Calculated properties

Calculations on NbW3CN3 [Cm] with MACE-MPA-0 (machine-learned potential) yield a cell volume V (Z = 2) of 163.7 Å³.